DFT results

At the DFT-r2SCAN level, Ag1 Cu1 F6 Ga1 in C2/c, monoclinic (at 300 K) shows a median heat-carrier speed in the least thermally conductive direction of 1.0 km/s and a median relaxation time τ of the heat carriers in the most thermally resistive direction of 3.2 ps. According to r²SCAN+U, Sr2MnAlO5 in Ima2 (at 300 K) has a median group velocity v$_{g}$ of the heat carriers in the direction of maximum thermal conductivity of 2.5 km/s and a median lifetime of heat-carrying phonons along the direction of highest thermal conductivity of 2.8 ps. According to DFT-r2SCAN, Sr2NF in R-3m (at 300 K) has a median heat-carrier speed in the least thermally conductive direction of 1.5 km/s and a median relaxation time τ of the heat carriers in the most thermally resistive direction of 2.9 ps. At the r²SCAN+rVV10 level, Al1 Cu1 P2 Se6 in R3, rhombohedral (at 300 K) shows a median group velocity v$_{g}$ of the heat carriers in the direction of maximum thermal conductivity of 1.6 km/s and a median lifetime of heat-carrying phonons along the direction of highest thermal conductivity of 13 ps. According to r²SCAN+rVV10, O3 Te1 in C2/m, monoclinic (at 300 K) has a median heat-carrier speed in the least thermally conductive direction of 1.3 km/s and a median relaxation time τ of the heat carriers in the most thermally resistive direction of 40 ps. According to DFT-r2SCAN, B12 Cs2 H12 in Fm-3, cubic (at 300 K) has a κ-weighted median phonon speed of 1.7 km/s. At the DFT-r2SCAN level, O11 P2 W2 in Pnma, orthorhombic (at 300 K) shows a median heat-carrier speed in the least thermally conductive direction of 1.8 km/s and a median relaxation time τ of the heat carriers in the most thermally resistive direction of 30 ps. According to r²SCAN+rVV10, NaSnP in P63mc (at 300 K) has a median heat-carrier speed in the least thermally conductive direction of 1.3 km/s and a median relaxation time τ of the heat carriers in the most thermally resistive direction of 13 ps. At the r²SCAN+U level, Mg7 Ni1 O16 Si4 in P-1, triclinic (at 300 K) shows a median heat-carrier speed in the least thermally conductive direction of 3.1 km/s and a median relaxation time τ of the heat carriers in the most thermally resistive direction of 10 ps. At the DFT-r2SCAN level, Ba3 H2 O5 Sc2 in I4/mmm, tetragonal (at 600 K) shows a median heat-carrier speed in the least thermally conductive direction of 2.2 km/s and a median relaxation time τ of the heat carriers in the most thermally resistive direction of 35 ps. At the DFT-r2SCAN level, SrAs2O6 in P63/mcm (at 300 K) shows a median heat-carrier speed in the least thermally conductive direction of 2.4 km/s and a median relaxation time τ of the heat carriers in the most thermally resistive direction of 19 ps. At the DFT-r2SCAN level, ZrSi2 in Cmcm (at 600 K) shows a median group velocity v$_{g}$ of the heat carriers in the direction of maximum thermal conductivity of 2.8 km/s and a median lifetime of heat-carrying phonons along the direction of highest thermal conductivity of 4.4 ps. According to r²SCAN+rVV10, Mo3 S8 W1 in P-6m2, hexagonal (at 300 K) has a median group velocity v$_{g}$ of the heat carriers in the direction of maximum thermal conductivity of 2.9 km/s and a median lifetime of heat-carrying phonons along the direction of highest thermal conductivity of 48 ps. At the r²SCAN+rVV10 level, InSbSe in Pm (at 600 K) shows a median group velocity v$_{g}$ of the heat carriers in the direction of maximum thermal conductivity of 1.2 km/s and a median lifetime of heat-carrying phonons along the direction of highest thermal conductivity of 10 ps. At the r²SCAN+rVV10 level, ZrGeSe3S in Cmc21 (at 300 K) shows a median heat-carrier speed in the least thermally conductive direction of 1.2 km/s and a median relaxation time τ of the heat carriers in the most thermally resistive direction of 81 ps. At the r²SCAN+rVV10 level, Hf1 S1 Se1 in P2$_{1}$/m, monoclinic (at 300 K) shows a median group velocity v$_{g}$ of the heat carriers in the direction of maximum thermal conductivity of 2.2 km/s and a median lifetime of heat-carrying phonons along the direction of highest thermal conductivity of 19 ps. According to r²SCAN+rVV10, Br2 Nb1 O1 in C2, monoclinic (at 600 K) has a median heat-carrier speed in the least thermally conductive direction of 1.4 km/s and a median relaxation time τ of the heat carriers in the most thermally resistive direction of 16 ps. According to r²SCAN+rVV10, Co1 Cr1 Se2 in Pmm2, orthorhombic (at 300 K) has a median heat-carrier speed in the least thermally conductive direction of 1.1 km/s and a median relaxation time τ of the heat carriers in the most thermally resistive direction of 55 ps. According to DFT-r2SCAN, brannerite-type MgV$_{2}$O$_{6}$ (at 300 K) has a median group velocity v$_{g}$ of the heat carriers in the direction of maximum thermal conductivity of 3.1 km/s and a median lifetime of heat-carrying phonons along the direction of highest thermal conductivity of 1.5 ps. At the DFT-r2SCAN level, Ba1 Mg1 O6 Sr1 W1 in F-43m, cubic (at 300 K) shows a κ-weighted median phonon speed of 2.6 km/s. According to r²SCAN+U+rVV10, Cl1 Fe1 O1 in Pmmn, orthorhombic (at 600 K) has a median heat-carrier speed in the least thermally conductive direction of 1.8 km/s and a median relaxation time τ of the heat carriers in the most thermally resistive direction of 30 ps. At the r²SCAN+rVV10 level, Ba1 Ga2 Te4 in Cccm, orthorhombic (at 600 K) shows a median group velocity v$_{g}$ of the heat carriers in the direction of maximum thermal conductivity of 1.2 km/s and a median lifetime of heat-carrying phonons along the direction of highest thermal conductivity of 7.7 ps. At the DFT-r2SCAN level, As1 Be1 Na1 in P6$_{3}$/mmc, hexagonal (at 300 K) shows a median group velocity v$_{g}$ of the heat carriers in the direction of maximum thermal conductivity of 2.7 km/s and a median lifetime of heat-carrying phonons along the direction of highest thermal conductivity of 9.2 ps. According to r²SCAN+rVV10, GeTe in Pnma (at 300 K) has a median group velocity v$_{g}$ of the heat carriers in the direction of maximum thermal conductivity of 1.4 km/s and a median lifetime of heat-carrying phonons along the direction of highest thermal conductivity of 13 ps.